Simulation summary

Formula, Symmetry, System, Theory, Remark, Result
GdFe3(BO3)4, R32, -, RPBE, -, bulk modulus B_0 142 GPa
gadolinium tungsten boride (Gd3WB7), Cmcm, -, r²SCAN, -, elastic stiffness C11 320 GPa; elastic stiffness C12 92.2 GPa; elastic stiffness C13 83.0 GPa; elastic stiffness C22 313 GPa; elastic stiffness C23 85.5 GPa; elastic stiffness C33 363 GPa
C15H10Cl2O, P-1, -, r2SCAN+rVV10, -, m_e* (DOS) 5.4 m₀; N_c at 300 K 3.2e+20 cm⁻³; energy distance from the lowest conduction band to the next 0.41 eV; hole effective mass 4.3 m₀; hole density-of-states effective mass 8.2 m₀; hole effective density of states (Nv) at 300 K 5.9e+20 cm⁻³
AsIn3Se3, Pmn21, absolute temperature 600 K, r2SCAN+rVV10, -, lattice thermal conductivity κ_L in the a direction 1.6 W/m-K; b-axis lattice thermal conductivity 0.61 W/m-K; phonon thermal conductivity parallel to c 0.80 W/m-K
potassium aluminum sulfide (KAlS2), C2/c, -, r2SCAN+rVV10, -, cell volume per atom 25.9 A^3/atom
MgAg9Zn2 intermetallic, P4/mmm, -, r²SCAN, -, cell volume per atom 16.8 A^3/atom
Cl7PoZr3, P1, -, r2SCAN+rVV10, -, intralayer electron effective mass 2.7 m₀; m_e* (DOS) 4.9 m₀; N_c at 300 K 2.7e+20 cm⁻³; splitting between the lowest CB and the next like-spin CB 0.12 eV; hole density-of-states effective mass 16 m₀; hole effective density of states (Nv) at 300 K 1.5e+21 cm⁻³
Na3Sm2DySe6, C2/m, -, r2SCAN+rVV10, 4f levels left out, energy above the hull (EAH) 1 meV/atom; mass density 5.41 g/cm3
CaClInO2, C2/m, -, "r2SCAN+rVV10, averaged at 300 K", -, ⟨m_h*⟩ 5.71 m₀
copper zinc tin sulfide (Cu2ZnSnS4), I-42m, "(101) face, top layer half a layer of Zn, then S, from the bulk band edges", r²SCAN, -, E_vac − E_CBM 4.73 eV
rubidium thallium protactinium telluride (Rb2TlPaTe4), P2/m, -, r2SCAN+rVV10, -, energy above the hull (EAH) 1 meV/atom; cohesion energy 3.63 eV/atom; mass density 5.85 g/cm3; formation energy with SOC -1.016 eV/atom
B2CaHfO6, R-3c, biaxially strained by -2.4% in the (0001) plane, r²SCAN, -, "ΔE vs. the undeformed cell 10.89 meV/atom; average in-plane normal stress (+ tensile, − compressive) -6.492 GPa"
a-Te72In20Ge8, -, -, r²SCAN, a learned potential made the glass, static k value 24.0
tantalum vanadium oxide (TaVO4), I41md, -, r2SCAN+U, -, maximum on-site magnetic moment 1.54 Bohr magnetons; J_s 0.35 T; energy advantage of parallel spin alignment over the best alternative arrangement 6.3 meV per magnetic atom
indium vanadium fluoride (InVF3), C2/m, -, HSE06, -, computed direct gap E_g^dir 2.01 eV
Ba4Au2AsP, P2/m, holes, HSE06 with spin–orbit coupling, -, 300 K Seebeck coefficient when doped to 1e+18 carriers per cubic centimeter 656 uV/K; 300 K Seebeck coefficient when doped to 1e+19 carriers per cubic centimeter 459 uV/K; 300 K Seebeck coefficient when doped to 1e+20 carriers per cubic centimeter 269 uV/K; 300 K Seebeck coefficient when doped to 1e+21 carriers per cubic centimeter 113 uV/K